DFT results

orthorhombic H2 Sn1 Sr3 (space group Cmcm, no. 63) by r²SCAN+rVV10 => cell volume 639.9 Å³, number of formula units Z 4
orthorhombic Bi1 Pb1 Rb1 (space group Pnma, no. 62) by r²SCAN => cell volume 1054 Å³, number of formula units Z 8
rhombohedral scandia (Sc2O3) (space group R-3c, no. 167) by r²SCAN => cell volume (hexagonal axes) 350.2 Å³, number of formula units Z 6
NiAs-type BaO (space group P63/mmc) by MACE-MPA-0 (machine-learned potential) => cell volume 86.53 Å³, number of formula units Z 2
orthorhombic ordered Si0.5Sn0.5O2 (space group Cmmm, no. 65) by PBEsol => cell volume (12 atoms) 119.5 Å³
orthorhombic Mg4 Sr1 Zn1 (space group Pmma, no. 51) by r²SCAN => cell volume (12 atoms) 306.1 Å³
alpha-carbon monoxide by HSE06+D3 => cell volume (Z = 4) 176.4 Å³
rhombohedral Ag1 K1 N2 S6 (space group R3m, no. 160) by PET-OMat-S (machine-learned potential) => cell volume (hexagonal axes, 30 atoms) 688.7 Å³, volume per atom 22.96 Å³
trigonal Pd1 Rh2 (space group P-3m1, no. 164) by SCAN => cell volume (Z = 1) 41.83 Å³
orthorhombic Ir1 Mo2 Rh1 (space group Cmmm, no. 65) by PBEsol => cell volume 115.2 Å³, number of formula units Z 2
LaAlO3 (space group P3m1) by PBE => cell volume 67.91 Å³, number of formula units Z 1
tetragonal Ca1 Ru1 Si1 (space group P4/nmm, no. 129) by r²SCAN+rVV10 => cell volume 118.6 Å³, number of formula units Z 2
monoclinic Cu1 Si1 Sr1 (space group P21/c, no. 14) by r²SCAN => cell volume 270.7 Å³, number of atoms in the cell 12
tetragonal Hg3 Se4 Sn1 (space group I-42m, no. 121) by r²SCAN => cell volume 506.7 Å³, number of formula units Z 2, volume per atom 31.67 Å³
In6CN2 (space group P-1) by PET-MAD-S 1.6 (machine-learned potential) => cell volume (Z = 1) 155.3 Å³
orthorhombic Ge2 S6 Sn1 (space group Ccce, no. 68) by vdW-DF3-opt2 => cell volume 836.6 Å³, number of atoms in the cell 36